First-principles data

crystal & space group & case & method & E$_{surf}$ [J/m2] \\
\hline
WKO$_{3}$ & P6$_{3}$/mmc & (10$\bar{1}$1) surface plane & r²SCAN & 0.7 \\